With HSE06 with r2SCAN's spin-orbit shift, we obtain for PtTeS/MoxW1−xS2 (x = 0.25) bilayer a calculated lower sheet's gap of 2.05 eV and a calculated upper sheet's gap of 1.23 eV.